| Formula | Symmetry | Method | Remark | Pugh ratio (K/G) | Speed of sound (longitudinal) [km s⁻¹] | Transverse sound velocity [km s⁻¹] | vm [km s⁻¹] | Characteristic Debye temperature Θ [K] | Minimum lattice thermal conductivity [W/mK] |
|---|---|---|---|---|---|---|---|---|---|
| Ba2PdPt3Ge4 | P-4m2 | r2SCAN | metallic, and in good metals electrons carry most of the heat | 2.86 | 3.68 | 1.80 | 2.02 | 218 | 0.53 |
| La6In2ON | Fm-3m | r2SCAN+rVV10 | metallic, and in good metals electrons carry most of the heat | 1.63 | 4.36 | 2.53 | 2.81 | 281 | 0.59 |
| AgTeSe4 | P2/c | r2SCAN+rVV10 | metallic, and in good metals electrons carry most of the heat | 6.94 | 2.86 | 1.00 | 1.13 | 112 | 0.30 |
| Al4Ag4Y3 | Immm, No. 71 | r2SCAN | metallic, and in good metals electrons carry most of the heat | 1.80 | 4.92 | 2.78 | 3.09 | 335 | 0.77 |
| tokyoite (Ba2MnV2O9H) | - | r2SCAN+U | - | 2.10 | 5.29 | 2.85 | 3.18 | 396 | 1.1 |
| ZrNi5B2 | Immm | r2SCAN | metallic, and in good metals electrons carry most of the heat | 2.07 | 6.96 | 3.77 | 4.21 | 574 | 1.7 |
| CHKN4O | P21/c | r2SCAN+rVV10 | - | 1.76 | 3.81 | 2.17 | 2.41 | 311 | 0.85 |
| MnRu5Al4 | P4/mmm | r2SCAN | metallic, and in good metals electrons carry most of the heat | 1.78 | 6.76 | 3.83 | 4.26 | 536 | 1.4 |
| Ga3Cu12Si | P4/mmm, No. 123 | r2SCAN | metallic, and in good metals electrons carry most of the heat | 2.87 | 5.08 | 2.48 | 2.79 | 362 | 1.1 |
| U3O10H2 | P-1, No. 2 | r2SCAN | - | 2.19 | 3.75 | 2.00 | 2.23 | 273 | 0.73 |
| bismuth disulfide | P2_1, No. 4 | r2SCAN+rVV10 | - | 1.79 | 3.29 | 1.86 | 2.07 | 214 | 0.47 |
| TaCu3Te3S | R3m, No. 160 | r2SCAN+rVV10 | - | 1.54 | 3.36 | 1.98 | 2.20 | 225 | 0.48 |
| IrMgGd4 | F-43m, No. 216 | r2SCAN | metallic, and in good metals electrons carry most of the heat | 2.22 | 3.25 | 1.73 | 1.93 | 190 | 0.41 |
| CdBeS2 | Pmc21 | r2SCAN | - | 2.33 | 5.42 | 2.83 | 3.17 | 352 | 0.86 |
| Os2ThB2 | Fddd, No. 70 | r2SCAN | metallic, and in good metals electrons carry most of the heat | 3.62 | 4.69 | 2.11 | 2.38 | 286 | 0.81 |
| Ga2Cu2PdLa | Cmmm, No. 65 | r2SCAN | metallic, and in good metals electrons carry most of the heat | 2.62 | 4.46 | 2.24 | 2.51 | 289 | 0.74 |
| Al3AgTi2 | R-3m, No. 166 | r2SCAN | metallic, and in good metals electrons carry most of the heat | 1.47 | 6.88 | 4.11 | 4.55 | 535 | 1.3 |
| SnTaLa | P4/nmm, No. 129 | r2SCAN | metallic, and in good metals electrons carry most of the heat | 2.07 | 3.78 | 2.05 | 2.28 | 228 | 0.49 |
| GaZn2AgSc4 | R-3m, No. 166 | r2SCAN | metallic, and in good metals electrons carry most of the heat | 1.86 | 5.21 | 2.91 | 3.24 | 362 | 0.86 |
| PtV2C | R-3m, No. 166 | r2SCAN | metallic, and in good metals electrons carry most of the heat | 2.01 | 6.25 | 3.41 | 3.81 | 499 | 1.4 |
| BaAlP2O8 | P-3m1, No. 164 | r2SCAN | metallic, and in good metals electrons carry most of the heat | 1.84 | 6.31 | 3.54 | 3.94 | 493 | 1.3 |
| Sc4GeBiTe2 | P2/m | r2SCAN+rVV10 | metallic, and in good metals electrons carry most of the heat | 1.61 | 4.62 | 2.69 | 2.99 | 306 | 0.66 |
| Co2SrF6 | P-31m, No. 162 | r2SCAN+U | - | 2.93 | 5.17 | 2.50 | 2.81 | 345 | 0.96 |
| IrCo2Y2B6 | Cmmm, No. 65 | r2SCAN | metallic, and in good metals electrons carry most of the heat | 1.47 | 7.32 | 4.37 | 4.84 | 652 | 1.8 |
| Mg3Cu8In | P3m1 | r2SCAN | metallic, and in good metals electrons carry most of the heat | 2.84 | 4.84 | 2.37 | 2.66 | 328 | 0.91 |
| Ti2NiO5 | C2/c, No. 15 | r2SCAN+U | - | 2.26 | 8.12 | 4.28 | 4.79 | 652 | 1.9 |
| ZnAuPdLa | R3m, No. 160 | r2SCAN | metallic, and in good metals electrons carry most of the heat | 2.95 | 3.60 | 1.74 | 1.96 | 210 | 0.51 |
| Nb2CuSi2 | C2/m | r2SCAN | metallic, and in good metals electrons carry most of the heat | 1.96 | 6.88 | 3.79 | 4.22 | 516 | 1.4 |
| Pt2Rh4Y2B | I4/mmm, No. 139 | r2SCAN | metallic, and in good metals electrons carry most of the heat | 2.48 | 5.00 | 2.56 | 2.87 | 343 | 0.91 |
| perovskite RhBiO3 | - | r2SCAN | - | 2.87 | 5.38 | 2.63 | 2.95 | 382 | 1.1 |
| Ba8Rh3Pt | R-3m | r2SCAN+rVV10 | metallic, and in good metals electrons carry most of the heat | 1.96 | 2.02 | 1.11 | 1.24 | 107 | 0.20 |
| Al2Se5 | I4/m, No. 87 | r2SCAN+rVV10 | - | 1.12 | 3.88 | 2.48 | 2.73 | 280 | 0.59 |